DFT results

Within r2SCAN+rVV10, Nb₂Fe₂SnTe (niobium iron tin telluride) (space group I-42d) is found to have a net moment m per formula unit of 0.00 μ_B.
Within r2SCAN+rVV10, Sr₂CdAs₂ (strontium cadmium arsenide) (space group Cmc2₁) is found to have a magnetic moment of 0.00 μB per formula unit.
KAgFeTe₂ (potassium silver iron telluride) (space group I-4m2) was studied in DFT (r2SCAN), where its magnetic moment per formula unit equals 0.00 μB.
Within DFT (PBE), cotunnite-type CaH2 (space group Pnma) is found to have a net moment per formula unit of 0.00 μB.
Within r2SCAN+rVV10, Tl₂YAuTe₃ (thallium yttrium gold telluride) (space group P2₁/m) is found to have a magnetic moment per formula unit of 0.00 μB.
Within DFT (r2SCAN), UNbB4 (space group Pbam) (remark: the magnetic order is undecided) is found to have a magnetic moment per formula unit of 2.03 μB.
TiCrN₂ (titanium chromium nitride) (space group P3m1) was studied in DFT (PBEsol) (remark: another spin order may be lower), where its net magnetic moment equals 2.17 μB/formula unit.
Within hybrid DFT (HSE06), NaBiTc₂O₆ (sodium bismuth technetium oxide) (space group R3) is found to have a magnetic moment of 0.00 μB per formula unit.
MgHg2 (space group I4/mmm) was studied in DFT (r2SCAN), where its total magnetic moment per formula unit equals 0.00 μB.
CuScO (copper scandium oxide) (space group R3) was studied in DFT (r2SCAN), where its magnetic moment equals 0.00 μB/formula unit.
TiAsTe₄ (space group Cm) was studied in r2SCAN+D4, where its total magnetization equals 0.00 μB per formula unit.
Within DFT (r2SCAN), EuMgSiO₄ (space group I-4) is found to have a total magnetization of 7.0 μB per formula unit.
Nb₂W₅C₄O₂N₂ (space group P6₃/mmc) was studied in DFT (r2SCAN), where its magnetic moment per formula unit equals 0.00 μB.
Within DFT (r2SCAN), CuRh2O4 (space group I41/amd) is found to have a net magnetic moment of 1.00 μB per formula unit.
Within DFT (r2SCAN), PtO(PO₄) (space group C2/c) is found to have a total spin moment of 0.00 μB/formula unit.
Ti3Tc2O10 (space group I41md) was studied in r2SCAN+U, where its net moment equals 0.00 μB/formula unit.
Within DFT (r2SCAN), intermetallic LaPt₅Sn (space group R-3m) is found to have a total magnetization of 0.00 μB per formula unit.
MgTiRh6B (space group F-43m) was studied in DFT (PBEsol), where its total magnetic moment equals 0.00 μB/formula unit.
intermetallic Co₃Cu₅ (space group P4/mmm) was studied in TASK, where its net moment per formula unit equals 5.52 μB.
NaBC (space group P-6m2) was studied in r2SCAN+rVV10, where its total spin moment equals 0.00 μB/formula unit.
Within r2SCAN+rVV10, SiSe₂ (space group Fdd2) is found to have a magnetic moment per formula unit of 0.00 μB.
Ag₂Cr₂SnS₆ (silver chromium tin sulfide) (space group C2/c) was studied in DFT (r2SCAN) (remark: another spin order may be lower), where its total magnetization equals 6.00 μB per formula unit.
Mg₃Fe₃(PO₄)₄ (space group P1) was studied in DFT (r2SCAN), where its total magnetic moment equals 0.00 μB/formula unit.
Ni3Ti(PO4)4 (space group Pm) was studied in r2SCAN+U, where its magnetic moment per formula unit equals 4.00 μB.